DFT results

Calculations on Ba2Sr(AsO4)2 (R-3m) with r2SCAN meta-GGA yield a mean Bader effective charge QB of Ba of 1.64 e, a mean Bader effective charge QB of Sr of 1.70 e, a mean Bader effective charge QB of As of 2.79 e and a mean Bader effective charge QB of O of -1.32 e.
Calculations on Y2Si3O3N4 (P-421m) with r2SCAN meta-GGA yield a mean Bader effective charge QB of Y of 2.23 e, a mean Bader effective charge QB of Si of 3.22 e, a mean Bader effective charge QB of O of -1.64 e and a mean Bader effective charge QB of N of -2.30 e.
Calculations on Ru2CrAl (P4/mmm) with r2SCAN meta-GGA yield a mean Bader effective charge QB of Ru of -1.46 e, a mean Bader effective charge QB of Cr of 0.87 e and a mean Bader effective charge QB of Al of 2.04 e.
Calculations on Zn17ZrHf (R3m) with r2SCAN meta-GGA yield a mean Bader effective charge QB of Hf of 1.47 e, a mean Bader effective charge QB of Zr of 1.45 e and a mean Bader effective charge QB of Zn of -0.17 e.
With r²SCAN+rVV10, we obtain for C13H19NO3 (P-1) a mean Bader effective charge QB of C of 0.23 e, a mean Bader effective charge QB of H of 0.10 e, a mean Bader effective charge QB of O of -1.23 e and a mean Bader effective charge QB of N of -1.30 e.
With r2SCAN meta-GGA, we obtain for Fe7Mn (I4/mmm) a mean Bader effective charge QB of Mn of 0.28 e and a mean Bader effective charge QB of Fe of -0.04 e.
With r2SCAN meta-GGA, we obtain for Rh4Tb5Ge10 (P4/mbm) a mean Bader effective charge QB of Tb of 1.59 e, a mean Bader effective charge QB of Rh of -0.97 e and a mean Bader effective charge QB of Ge of -0.41 e.
With r2SCAN meta-GGA, we obtain for IrCrAgO6 (P-31c) a mean Bader effective charge QB of Ag of 1.09 e, a mean Bader effective charge QB of Cr of 2.07 e, a mean Bader effective charge QB of Ir of 2.21 e and a mean Bader effective charge QB of O of -0.90 e.
With r2SCAN meta-GGA, we obtain for La2CoNi (Amm2) a mean Bader effective charge QB of La of 1.09 e, a mean Bader effective charge QB of Co of -1.02 e and a mean Bader effective charge QB of Ni of -1.17 e.
Calculations on VCsCl3 (P63/mmc) with r²SCAN+U+rVV10 yield a mean Bader effective charge QB of Cs of 0.88 e, a mean Bader effective charge QB of V of 1.42 e and a mean Bader effective charge QB of Cl of -0.77 e.
With r2SCAN meta-GGA, we obtain for PtCaP (P-6m2) a mean Bader effective charge QB of Ca of 1.47 e, a mean Bader effective charge QB of Pt of -0.94 e and a mean Bader effective charge QB of P of -0.53 e.
Calculations on In8Ca (I4/mmm) with r2SCAN meta-GGA yield a mean Bader effective charge QB of Ca of 1.34 e and a mean Bader effective charge QB of In of -0.17 e.